Simulation summary

With r²SCAN, we obtain for Al14 Sr13 (C2/m, #12) a nearest-neighbour spacing d(Al–Al) of 2.69 Å and a minimum strontium–aluminum bond distance d_min of 3.31 Å.